* KPrSnTe3 in P3m1: r²SCAN+rVV10 average volume per atom 36 Å3/atom
* VS<sub>2</sub> (vanadium sulfide) in R3m, -3.6% uniaxial strain along [1-100], other dimensions held: HSE06+D3(BJ) (remark: doubtful) calculated bandgap energy 0.2 eV
* BaMgAg2 in R3m: DFT-r2SCAN interband contribution to ε<sub>2</sub> at 3 eV 4.4, interband contribution to ε<sub>2</sub> at 5 eV 3.9
* Mo<sub>2</sub>TiSi<sub>3</sub> (molybdenum titanium silicide) in Amm2, -1.5% uniaxial strain along [010]: rev-vdW-DF2 average volume per atom 14 Å3/atom